First-principles data

GaPt2SbTi2 (No. 122), absolute temperature 600 K / r2SCAN meta-GGA / phonon frequency below which 50% of the heat is carried for a grain size of 100 nm 65 cm^-1 / phonon frequency below which 90% of the heat is carried for a grain size of 100 nm 121 cm^-1
BaY2S4 (Cmcm), at 600 K / r2SCAN+rVV10 / phonon frequency below which 50% of the heat is carried for a grain size of 100 nm 59 cm^-1 / phonon frequency below which 90% of the heat is carried for a grain size of 100 nm 167 cm^-1
tetragonal Ba2YCu3O6 (P4/mmm), at 600 K / r2SCAN meta-GGA / phonon frequency below which 50% of the heat is carried for a grain size of 100 nm 91 cm^-1 / phonon frequency below which 90% of the heat is carried for a grain size of 100 nm 344 cm^-1
sulvanite-type copper tantalum telluride, absolute temperature 300 K / r2SCAN+rVV10 / phonon frequency below which 50% of the heat is carried for a grain size of 100 nm 40 cm^-1 / phonon frequency below which 90% of the heat is carried for a grain size of 100 nm 87 cm^-1
CaNa2O9P2V (No. 62), absolute temperature 300 K / r2SCAN+U / phonon frequency below which 50% of the heat is carried for a grain size of 100 nm 74 cm^-1 / phonon frequency below which 90% of the heat is carried for a grain size of 100 nm 224 cm^-1
Ca2OSc2Si2 (No. 139), absolute temperature 600 K / r2SCAN meta-GGA / phonon frequency below which 50% of the heat is carried for a grain size of 100 nm 96 cm^-1 / phonon frequency below which 90% of the heat is carried for a grain size of 100 nm 249 cm^-1
ErPtSb (F-43m), at 300 K / r2SCAN meta-GGA / phonon frequency below which 50% of the heat is carried for a grain size of 100 nm 71 cm^-1 / phonon frequency below which 90% of the heat is carried for a grain size of 100 nm 134 cm^-1
Cu4HfS4 (No. 121), absolute temperature 300 K / r2SCAN meta-GGA / phonon frequency below which 50% of the heat is carried for a grain size of 100 nm 41 cm^-1 / phonon frequency below which 90% of the heat is carried for a grain size of 100 nm 109 cm^-1
cotunnite hafnia, absolute temperature 600 K / r2SCAN meta-GGA / phonon frequency below which 50% of the heat is carried for a grain size of 100 nm 115 cm^-1 / phonon frequency below which 90% of the heat is carried for a grain size of 100 nm 489 cm^-1
AlO4ScZn (No. 74), absolute temperature 600 K / r2SCAN meta-GGA / phonon frequency below which 50% of the heat is carried for a grain size of 100 nm 102 cm^-1 / phonon frequency below which 90% of the heat is carried for a grain size of 100 nm 278 cm^-1
Pd17Se15 (No. 221), absolute temperature 300 K / r2SCAN meta-GGA / phonon frequency below which 50% of the heat is carried for a grain size of 100 nm 35 cm^-1 / phonon frequency below which 90% of the heat is carried for a grain size of 100 nm 114 cm^-1
As4CdGe2Mg (No. 82), absolute temperature 300 K / r2SCAN+rVV10 / phonon frequency below which 50% of the heat is carried for a grain size of 100 nm 54 cm^-1 / phonon frequency below which 90% of the heat is carried for a grain size of 100 nm 135 cm^-1
Li3Fe2(PO4)3 (lithium iron(III) phosphate) (No. 148), absolute temperature 300 K / r2SCAN+U / phonon frequency below which 50% of the heat is carried for a grain size of 100 nm 69 cm^-1 / phonon frequency below which 90% of the heat is carried for a grain size of 100 nm 188 cm^-1